Ba2Sc2O5 (space group Pbam), at 8 GPa | WC | calculated minimum direct band gap: 2.988 eV
MoCo₃SiGe₃ (space group P1), at 7.5 GPa | r²SCAN | mean atomic volume: 12.4 A^3/atom
HgZnSeS (space group R3m), valence-band holes | r²SCAN with spin–orbit coupling (remark: The undoped crystal's own electrons and holes change the coefficient by 10 μV/K or more up to 10¹⁸ per cm³ at 600 K and up to 10¹⁹ at 900 K, and the second set's often at heavier doping and lower temperature too. Those values hang on the gap, and on giving electrons and holes the same relaxation time. r2SCAN usually makes a gap too narrow. HSE06 gives these bands a gap of 1.18 eV) | maximum S²σ/τ at room temperature: 11 ×10¹⁰ W/(m K² s) | maximum S²σ/τ at 600 K: 36 ×10¹⁰ W/(m K² s) | maximum S²σ/τ at 900 K: 64 ×10¹⁰ W/(m K² s)
InAu₂Bi (space group Amm2) | r²SCAN | theoretical density: 12.95 g/cc | average distance from each atom to its closest neighbor: 2.877 Å | cell parameter a: 4.175 Å | unit-cell edge length b: 4.043 Å | c: 10.90 Å | average distance between Bi and its 5 nearest neighbours: 2.940 Å
YRhSi (space group Pnma) | r²SCAN | colour parameter L*: 73 | colour parameter a*: -3 | CIELAB yellow-blue coordinate b*: 2 | metric chroma C*ab: 3
Rb₂AgU₃Se₈ (space group Cm) | r²SCAN+rVV10 | Ag-4d N(EF) per eV per Ag atom: 0.004 | U-6d N(EF) per eV per U atom: 0.057 | U-5f N(EF) per eV per U atom: 0.53 | Se-4p N(EF) per eV per Se atom: 0.025
InCrSe3 (space group P21/m) | r²SCAN+rVV10 | mean In Bader volume: 17.9 Å3 | mean Cr Bader volume: 10.9 Å3 | mean Se Bader volume: 29.0 Å3
TaMoC₂ (space group P6̄m2), +4.5% shear strain between [0001] and [11-20] | PBEsol+DMFT | calculated band-gap energy: 0.00 eV
TaNbW2 (space group P4/mmm) | r²SCAN | distance between the nearest niobium and tungsten atoms: 2.79 Å | distance between the nearest tantalum and tungsten atoms: 2.80 Å
iron trifluoride (FeF₃) (space group P6₃22), start: r²SCAN | spin-polarised G₀W₀@r²SCAN (with PBEsol+U's spin-orbit coupling added) | fundamental gap from one-shot GW on top of r2SCAN with SOC included: 5.34 eV | CBM exchange splitting Δex (G₀W₀/r²SCAN + SOC): 0.00 eV | energy of the lowest unoccupied d level above the conduction band minimum (G0W0 on r2SCAN, with SOC): 0.00 eV
Mg4B6O12Se (space group I-43m) | r²SCAN | Eg (r2SCAN, no SOC): 6.08 eV
NaNpO3 (space group Cc) | r²SCAN shifted to the HSE06 gap | static index of refraction (electronic only): 2.08 | high-frequency dielectric constant: 4.32 | refractive index at 589 nm: 2.17 | optical anisotropy Δn in the long-wavelength limit: 0.099 | Δn at 589 nm: 0.113 | reciprocal dispersive power: 12